First-principles data

- CuInSiSe4 (I-4), at 600 K: r2SCAN+rVV10 phonon frequency below which 50% of the heat is carried 31 1/cm, phonon frequency below which 90% of the heat is carried 54 1/cm